{"formula": "Ag2ScZn6", "sg": "#71", "xc": "r²SCAN", "energy above hull [meV/atom]": 86, "cohesive energy [eV/atom]": 2.18, "states at Fermi level [per eV per atom]": 0.36, "unenhanced Sommerfeld coefficient [mJ/(mol K²)]": 7.74, "density [g/cm³]": 7.45}
{"formula": "CaGaTeO6", "sg": "P-31c", "xc": "r²SCAN", "energy above hull [meV/atom]": 129, "cohesive energy [eV/atom]": 4.46, "states at Fermi level [per eV per atom]": 0.67, "unenhanced Sommerfeld coefficient [mJ/(mol K²)]": 14.13, "density [g/cm³]": 4.83, "formation energy with spin-orbit coupling [eV/atom]": -1.760}
{"formula": "CoSnTi4", "sg": "#124", "xc": "r²SCAN", "energy above hull [meV/atom]": 215, "cohesive energy [eV/atom]": 4.60, "states at Fermi level [per eV per atom]": 1.01, "unenhanced Sommerfeld coefficient [mJ/(mol K²)]": 14.34, "density [g/cm³]": 5.97, "formation energy with spin-orbit coupling [eV/atom]": -0.151}
{"formula": "V3W6Mo2", "sg": "C2/m", "xc": "r²SCAN", "energy above hull [meV/atom]": 14, "cohesive energy [eV/atom]": 6.73, "states at Fermi level [per eV per atom]": 0.42, "unenhanced Sommerfeld coefficient [mJ/(mol K²)]": 10.9, "density [g/cm³]": 14.45, "formation energy with spin-orbit coupling [eV/atom]": -0.077}
{"formula": "BaCa2Mg2", "sg": "#127", "xc": "r²SCAN", "energy above hull [meV/atom]": 48, "cohesive energy [eV/atom]": 1.96, "states at Fermi level [per eV per atom]": 0.90, "unenhanced Sommerfeld coefficient [mJ/(mol K²)]": 10.55, "density [g/cm³]": 2.42}
{"formula": "Hf2N3Y2", "sg": "#12", "xc": "r²SCAN", "energy above hull [meV/atom]": 45, "cohesive energy [eV/atom]": 6.72, "states at Fermi level [per eV per atom]": 0.29, "unenhanced Sommerfeld coefficient [mJ/(mol K²)]": 4.83, "density [g/cm³]": 9.03, "formation energy with spin-orbit coupling [eV/atom]": -1.670}
{"formula": "NbMn4Ga", "sg": "F-43m", "xc": "r²SCAN", "energy above hull [meV/atom]": 163, "cohesive energy [eV/atom]": 3.70, "states at Fermi level [per eV per atom]": 0.77, "unenhanced Sommerfeld coefficient [mJ/(mol K²)]": 10.92, "density [g/cm³]": 7.86}
{"formula": "La2Mg4NiAu", "sg": "Amm2", "xc": "r²SCAN", "energy above hull [meV/atom]": 5, "cohesive energy [eV/atom]": 3.22, "states at Fermi level [per eV per atom]": 0.49, "unenhanced Sommerfeld coefficient [mJ/(mol K²)]": 9.28, "density [g/cm³]": 5.54, "formation energy with spin-orbit coupling [eV/atom]": -0.384}